Simulation summary

PZT 50/50 in P4mm / r²SCAN / quadrupole coupling size (Ti): 15.7 MHz / highest NQR line (Ti): 3.36 MHz
Cu-In-Sn compound Cu6InSn in P-6m2, (11-20) slab, thickness t = 13.6 Å / r²SCAN / work function: 4.39 eV
Br3S3TiZr2 in Pmmn, wavelength: 633, thickness: 10 / r2SCAN+rVV10 / least plasma energy over polarisations: 0.39 eV / ratio of the second-greatest to the greatest of the three principal plasma energies: 0.66 / width of the clear window above the lowest plasmon: 0.21 eV / reflectance at 633 nm: 26 % / plasmonic quality −ε1/ε2 at 633 nm: 0.00 / lightness L*: 51
Co-Rh compound CoRh4 in R-3m / r²SCAN / density: 11.8 g/cm³
Ti-Ga-Al compound TiGa2Al in I4/mmm / r²SCAN / mean interband ε2 from 800 to 2500 nm: 17
LaYAgZn in F-43m / r²SCAN / wavelength (dip in reflectance): 540 nm / reflectance (dip in reflectance): 44 %
Al3AsGa5Sb7 in Pmm2 / DFT-LDA / electron effective mass: 0.12 m_e
sodium uranium tungsten oxide Na2UW2O10 in P-1 / r²SCAN / elastic constant (C44): 47.0 GPa / elastic constant (C55): 29.5 GPa / elastic constant (C66): 38.5 GPa / elastic constant (C14): -1.6 GPa / elastic constant (C15): 11.4 GPa / elastic constant (C16): 12.7 GPa